trigonal Ga2AlP3 (P3m1, trigonal) by PBEsol → unit cell volume (Z = 1) 121.4 Å³